First-principles data

a model fitted to full electron-phonon transport (PBEsol, on bands fitted to HSE06's) run on stannite-type CuZn2InSe4 finished: peak n-type power factor (PF) = 11 μW/(cm K²)